Compound, Symmetry, Case, Method, Electronic heat capacity coefficient γ [mJ/(mol K²)]
YTi₂N₃, I4/mmm, same cell size and shape as YZr₂N₃, PBEsol+DMFT, 8.016
MnP-type PdSi, Pnma, -3% biaxial strain in the (001) plane, PBEsol+DMFT, 1.408
Ti4IrCu3, P4mm, -, PBEsol+DMFT, 14.904
Ti₂CuAl₃, R-3m, "(11-20) plane strained biaxially by +2.25%, remaining dimensions unchanged", PBEsol+DMFT, 19.248
TaWRu4, Cmmm, -, PBEsol+DMFT, 14.466
Mn7Ni, Pmmm, +1.5% biaxial strain in the (001) plane, PBEsol+DMFT, 53.488
SrRuSe₃, Pnma, -, PBEsol+DMFT, 11.105
Ca₂ZnNi₂, Immm, ε_biax = -0.8% in the (100) plane, PBEsol+DMFT, 7.380
HfCo₃, Pm-3m, -, PBEsol+DMFT, 27.220
Pd₃Pt₃Ge₈, Pm, "ordered, space group Pm, 75% unlike pairs", PBEsol+DMFT, 10.89
RuIr2Co, I4/mmm, -, PBEsol+DMFT, 16.472
Nb₅Ga₂C₃, R-3m, -, PBEsol+DMFT, 7.61
TiNbFe₃Pt₃, Pmm2, "(1,1) superlattice", PBEsol+DMFT, 68.208
Ti4PtGa, I422, -, PBEsol+DMFT, 20.916
TiPt2S2Se4, P3m1, at 4 GPa, PBEsol+DMFT, 6.435
Sc3Fe2Co6Ni, R-3m, -, PBEsol+DMFT, 95.65